DFT-r2SCAN predicts that AuSbSe (Pm) has a distance to the convex hull of 86 meV/atom, a cohesive energy (E_coh) of 2.93 eV/atom, a Fermi-level density of states of 0.31 per eV per atom, an unrenormalized Sommerfeld coefficient γ_0 of 2.19 mJ/(mol K²), a mass density of 9.18 g/cm3 and a DFT+SOC formation energy of -0.096 eV/atom.
DFT-r2SCAN gives V6NiGe (Pm-3) a distance to the convex hull of 32 meV/atom, a cohesive energy (E_coh) of 4.82 eV/atom, a Fermi-level density of states of 1.00 per eV per atom, an unrenormalized Sommerfeld coefficient γ_0 of 18.88 mJ/(mol K²) and a mass density of 7.03 g/cm3.
DFT-r2SCAN predicts that Ba2CaPt2 (P4/mbm) has a distance to the convex hull of 81 meV/atom, a cohesive energy (E_coh) of 4.26 eV/atom, a Fermi-level density of states of 0.23 per eV per atom, an unrenormalized Sommerfeld coefficient γ_0 of 2.65 mJ/(mol K²), a mass density of 7.66 g/cm3 and a DFT+SOC formation energy of -0.693 eV/atom.
DFT-r2SCAN gives Li2MnCrSe4 (P2/m) a distance to the convex hull of 18 meV/atom, a cohesive energy (E_coh) of 3.55 eV/atom, a Fermi-level density of states of 0.25 per eV per atom, an unrenormalized Sommerfeld coefficient γ_0 of 4.72 mJ/(mol K²) and a mass density of 4.83 g/cm3.
DFT-r2SCAN predicts that Y2Ni2Pt5Zn (P4/mbm) has a distance to the convex hull of 37 meV/atom, a cohesive energy (E_coh) of 5.57 eV/atom, a Fermi-level density of states of 0.56 per eV per atom, an unrenormalized Sommerfeld coefficient γ_0 of 13.1 mJ/(mol K²), a mass density of 13.63 g/cm3 and a DFT+SOC formation energy of -0.810 eV/atom.
DFT-r2SCAN predicts that PdCu6Zn2 (Immm) has a distance to the convex hull of 77 meV/atom, a cohesive energy (E_coh) of 3.47 eV/atom, a Fermi-level density of states of 0.31 per eV per atom, an unrenormalized Sommerfeld coefficient γ_0 of 6.57 mJ/(mol K²) and a mass density of 9.27 g/cm3.
DFT-r2SCAN predicts that LaY2Pd4Ga2 (C2/m) has a distance to the convex hull of 48 meV/atom, a cohesive energy (E_coh) of 4.68 eV/atom, a Fermi-level density of states of 0.64 per eV per atom, an unrenormalized Sommerfeld coefficient γ_0 of 13.50 mJ/(mol K²) and a mass density of 7.81 g/cm3.
DFT-r2SCAN gives CaNi4Sn (F-43m) a distance to the convex hull of 97 meV/atom, a cohesive energy (E_coh) of 4.15 eV/atom, a Fermi-level density of states of 0.81 per eV per atom, an unrenormalized Sommerfeld coefficient γ_0 of 11.40 mJ/(mol K²), a mass density of 7.70 g/cm3 and a DFT+SOC formation energy of -0.153 eV/atom.
DFT-r2SCAN predicts that CoPt2Zn (Cmmm) has a distance to the convex hull of 24 meV/atom, a cohesive energy (E_coh) of 4.75 eV/atom, a Fermi-level density of states of 0.42 per eV per atom, an unrenormalized Sommerfeld coefficient γ_0 of 3.92 mJ/(mol K²), a mass density of 15.46 g/cm3 and a DFT+SOC formation energy of -0.339 eV/atom.
DFT-r2SCAN predicts that LaIr2Al9 (I41/amd) has a distance to the convex hull of 20 meV/atom, a cohesive energy (E_coh) of 4.85 eV/atom, a Fermi-level density of states of 0.38 per eV per atom, an unrenormalized Sommerfeld coefficient γ_0 of 10.7 mJ/(mol K²), a mass density of 6.35 g/cm3 and a DFT+SOC formation energy of -0.637 eV/atom.
r2SCAN+rVV10 predicts that KHgAs (P6_3/mmc) has a distance to the convex hull of 0.0 meV/atom, a cohesive energy (E_coh) of 2.02 eV/atom, a Fermi-level density of states of 0.03 per eV per atom, an unrenormalized Sommerfeld coefficient γ_0 of 0.24 mJ/(mol K²), a mass density of 6.01 g/cm3 and a DFT+SOC formation energy of -0.474 eV/atom.
DFT-r2SCAN gives Y2PtN2 (I4/mmm) a distance to the convex hull of 0.0 meV/atom, a cohesive energy (E_coh) of 6.32 eV/atom, a Fermi-level density of states of 0.05 per eV per atom, an unrenormalized Sommerfeld coefficient γ_0 of 0.60 mJ/(mol K²), a mass density of 8.87 g/cm3 and a DFT+SOC formation energy of -1.609 eV/atom.